DFT results

When BeHg2S2Se (P3m1, trigonal) is calculated with r2SCAN, the conventional cell volume (6 atoms) is 137.7 Å³.
When K12WO6 (P-3, trigonal) is calculated with r2SCAN, the cell volume V is 673.6 Å³, the number of atoms in the cell is 19 and the volume per atom is 35.45 Å³.
We ran r2SCAN on PrCo2Ge2 (I4/mmm, tetragonal) and found that its unit cell volume is 169.0 Å³ and its number of formula units Z is 2.
When Pt3Cu (R-3m) is calculated with MEAM (force field), the unit cell volume (hexagonal axes, 12 atoms) is 173.2 Å³.
We ran PBEsol on MgTa3C4 (Pm-3m, cubic) and found that its conventional cell volume is 87.12 Å³ and its number of formula units Z is 1.
When MgGa2SiN4 (I-42m) is calculated with HSE06+D3, the conventional cell volume is 170.9 Å³, the number of formula units Z is 2 and the volume per atom is 10.68 Å³.
When LaZrPd2 (P4/mmm) is calculated with PBEsol, the cell volume V (4 atoms) is 83.12 Å³.
When InGeTe (R-3m) is calculated with r2SCAN+rVV10, the volume of the unit cell (hexagonal axes) is 559.8 Å³, the number of formula units Z is 6 and the volume per atom is 31.10 Å³.
We ran vdW-DF2 on PtAsO2F6 (Cmmm, orthorhombic) and found that its volume of the unit cell (20 atoms) is 283.0 Å³.
We ran rev-vdW-DF2 on GaBAsP (R3m) and found that its unit cell volume (hexagonal axes) is 205.5 Å³ and its number of atoms in the cell is 12.
When CaCu2Si2N (Fmmm) is calculated with HSE06, the cell volume (24 atoms) is 357.0 Å³.
We ran r2SCAN on AlB2-type magnesium diboride (P6/mmm, hexagonal) and found that its cell volume (3 atoms) is 28.64 Å³.
We ran r2SCAN on Ca3Y3Ni4Al6O24 (R-3c, rhombohedral) and found that its unit cell volume (hexagonal axes, Z = 6) is 2602 Å³.
When Ta3W2Ti (Cmm2, orthorhombic) is calculated with MACE-MPA-0 (machine-learned potential), the cell volume V (Z = 2) is 207.7 Å³.
We ran PBE+D3(BJ) on Bi2Te2Se (R3m, rhombohedral) and found that its unit-cell volume (hexagonal axes) is 474.6 Å³ and its number of atoms in the cell is 15.
When EuIr2Si2 (I4/mmm) is calculated with r2SCAN, the cell volume V is 170.9 Å³ and the number of atoms in the cell is 10.
We ran r2SCAN+U on MgNi2(BO3)2 (Pnnm) and found that its volume of the conventional unit cell is 201.1 Å³ and its number of atoms in the cell is 22.
We ran r2SCAN on BaMoO3 (R-3m) and found that its unit cell volume (hexagonal axes) is 1030 Å³, its number of atoms in the cell is 75 and its volume per atom is 13.74 Å³.
We ran PET-OMat-S (machine-learned potential) on Mn2NbMoO8 (Pm, monoclinic) and found that its unit cell volume (Z = 1) is 139.2 Å³.
We ran r2SCAN on Ca2Pt5Be4 (Fmmm, orthorhombic) and found that its unit-cell volume (44 atoms) is 688.6 Å³ and its volume per atom is 15.65 Å³.
We ran r2SCAN on YCdGe (I4/mmm) and found that its volume of the conventional unit cell is 268.2 Å³ and its number of atoms in the cell is 12.
We ran PBEsol on AuInTe2 (P3m1, trigonal) and found that its unit-cell volume (4 atoms) is 131.4 Å³.
When rhombohedral Bi (R-3m) is calculated with optB86b-vdW, the volume of the unit cell (hexagonal axes) is 213.5 Å³, the number of atoms in the cell is 6 and the volume per atom is 35.58 Å³.
We ran BEEF-vdW on YScCS (P-3m1) and found that its volume of the unit cell (8 atoms) is 138.9 Å³.
We ran r2SCAN+rVV10 on RbK2Cu3P2 (R-3m) and found that its unit cell volume (hexagonal axes) is 553.6 Å³ and its number of formula units Z is 3.
We ran PBEsol on Sr3TiMoO8 (R3m, rhombohedral) and found that its unit-cell volume (hexagonal axes) is 575.6 Å³ and its number of formula units Z is 3.
We ran r2SCAN on PdSb2O6 (P42/mnm, tetragonal) and found that its unit-cell volume is 215.1 Å³ and its number of formula units Z is 2.
We ran r2SCAN on Co3Ni2Si10 (R-3m, rhombohedral) and found that its cell volume V (hexagonal axes) is 568.6 Å³, its number of atoms in the cell is 45 and its volume per atom is 12.63 Å³.
We ran r2SCAN+rVV10 on RbGeBrCl2 (P21/m, monoclinic) and found that its unit cell volume (10 atoms) is 306.8 Å³.
We ran r2SCAN+rVV10 on TiPt2Se6 (C2/m) and found that its cell volume (18 atoms) is 397.8 Å³.
We ran MACE-MPA-0 (machine-learned potential) on B2 BePd (Pm-3m) and found that its volume of the unit cell is 22.67 Å³, its number of atoms in the cell is 2 and its volume per atom is 11.33 Å³.
We ran r2SCAN on Li2Pd3Cu3 (Pmmm) and found that its unit cell volume is 101.6 Å³, its number of formula units Z is 1 and its volume per atom is 12.70 Å³.